DFT-HSE06 gives Al2Ba3Te6 (space group #167) a total spin moment of 0.00 μB per formula unit.
DFT-r2SCAN predicts that LaBa3O4 (space group #12) has a total spin moment per formula unit of 0.00 μB.
DFT-r2SCAN gives Ag4P2O7 (space group #42) a total magnetic moment per formula unit of 0.00 Bohr magnetons.
DFT-r2SCAN gives SnTiO4 (space group #65) a magnetic moment per formula unit of 0.00 μB.
r2SCAN+rVV10 predicts that GaAs (space group P31m) has a total magnetization of 0.00 μB per formula unit.
DFT-r2SCAN gives AlPBr4Cl4 (space group #115) a net magnetic moment of 0.00 μB/formula unit.
DFT (LDA) gives TaMn (space group Cmmm) a total magnetic moment per formula unit of 0.29 μB.
WC predicts that TmPd2Sn (space group Fm-3m) (remark: other calculations of this phase find no net moment) has a magnetic moment of 1.41 μB per formula unit.
r2SCANh gives TaBiCaO5 (space group #4) a total magnetic moment per formula unit of 0.00 μB.
DFT (LDA) gives TiYO3 (space group #161) a magnetic moment of 0.94 μB/formula unit.
DFT-r2SCAN predicts that FeMnSi2N4 (space group #7) has a net moment of 1.00 μB/formula unit.
DFT-r2SCAN predicts that SnFe4Y2Si3 (space group #38) (remark: another spin order may be lower) has a magnetic moment per formula unit of 10.07 μB.
DFT-HSE06 predicts that MgAc2GeO6 (space group #148) has a total magnetic moment per formula unit of 0.00 Bohr magnetons.
DFT-r2SCAN predicts that GdCd4O10B3 (space group #8) (remark: in its own antiferromagnetic order) has a net magnetic moment of 0.00 μB per formula unit.
r2SCAN+U predicts that trirutile cobalt(II) antimonate has a net magnetic moment of 0.00 μB/formula unit.
DFT-r2SCAN gives Pt5RuNi6 (space group #71) a total spin moment of 8.88 μB/formula unit.